DFT results

1. ilmenite SnZnO3: r²SCAN net magnetic moment 0.00 μB/formula unit